Computed values

| Crystal | Symmetry | System | Theory | r2SCAN+G0W0 band gap with SOC [eV] | Exchange splitting of the conduction band edge from G0W0 on top of r2SCAN including spin-orbit coupling [eV] | Energy of the lowest unoccupied d level above the conduction band minimum (G0W0 on r2SCAN, with SOC) [eV] |
|---|---|---|---|---|---|---|
| monoclinic MnB2O4 | C2/c | start: r²SCAN | spin-polarised G₀W₀@r2SCAN (with PBEsol+U's spin-orbit coupling added) | 7.09 | 0.00 | 0.00 |
| rhombohedral double perovskite lanthanum nickel manganite | - | start: r²SCAN | spin-polarised G₀W₀@r2SCAN (with PBE+U's spin-orbit coupling added) | 2.72 | 0.46 | 0.00 |